{"compound": "NbSe3", "space_group": "P21/m", "system": "no spin", "method": "r2SCAN+rVV10", "calculated band gap [eV]": 0.00}
{"compound": "C₁₀H₁₅ClCuN₂O₂S", "space_group": "P1̄", "method": "HSE06", "calculated band gap [eV]": 3.21}